{"compound": "ZnO", "space_group": "F-43m", "system": "+4.5% biaxial strain in the (111) plane, other dimensions held", "method": "PBE+D3", "energy relative to the unstrained cell [meV/atom]": 43.01, "mean in-plane stress, positive in tension [GPa]": 11.41}
{"compound": "PbHg3F8", "space_group": "Pm-3m", "method": "PBEsol", "mean electronic relative permittivity": 4.015, "long-wavelength refractive index (mean over directions)": 2.004, "birefringence (extraordinary less ordinary index)": 0.000}
{"compound": "HfZrO4 (HZO)", "space_group": "P-4m2", "system": "uniaxial strain ∥ [001]: -2%", "method": "HSE06@PBE", "computed smallest direct gap [eV]": 6.185}
{"compound": "Ga3AuMg2", "space_group": "P6_3/mmc", "method": "r2SCAN", "net magnetic moment [μB per atom]": 0.00}